Calculated properties

Mg2Si2SbP3 (space group C2), temperature: 300, grain: 20, mass of: Sb, mass: 74.9 by Boltzmann equation in r2SCAN, with Sb's mass set to 74.9 => direction-averaged κ$_{L}$ (20 nm grains, 300 K, r²SCAN phonon BTE, one element's mass changed) 3.64 W m⁻¹ K⁻¹